crystal	symmetry	case	method	result
Pt<sub>4</sub>Ir	I4/m, No. 87	-	DFT-HSE06	frequency of the lowest Γ-point optical mode (negative values denote imaginary frequencies) 82.44 cm^-1
Ni<sub>2</sub>Re	Immm, No. 71	(0 1 3) face, NSP calculation	DFT-r2SCAN	surface energy γ 2.81 J m-2
Pt<sub>3</sub>La<sub>2</sub>Si	Pmm2, No. 25	-	DFT-PBEsol	B<sub>0</sub> 114 GPa
P4/nmm thorium oxyselenide (001)/Fm-3m barium oxide (100) junction	-	-	r2SCAN+rVV10	work of separation per unit area 0.40 J m-2; shortest interatomic distance across the interface 3.75 Å; potential step due to the interface dipole 1.55 eV
ZrEuSi<sub>3</sub>O<sub>9</sub>	P-6c2, No. 188	-	DFT-r2SCAN	zz component of the Eu electric-field-gradient tensor in its principal axis system 14.5 ×10²¹ V/m²; asymmetry parameter η of the Eu EFG tensor 0.00; magnitude of C<sub>Q</sub>(Eu) 318 MHz; highest Eu NQR frequency 95.3 MHz; zz component of the Zr electric-field-gradient tensor in its principal axis system 0.77 ×10²¹ V/m²; asymmetry parameter η of the Zr EFG tensor 0.00
C24H20AlCl4P	I-4	-	r2SCAN+rVV10	enthalpy of formation -0.18 eV/atom
Au<sub>10</sub>Cu<sub>2</sub>La	Fmmm, No. 69	-	DFT-r2SCAN	magnitude of C<sub>Q</sub>(Cu) 17.0 MHz; highest Cu NQR frequency 8.64 MHz
NaIrAsO6	P-31c	-	DFT-r2SCAN	net magnetization 0.00 μB per atom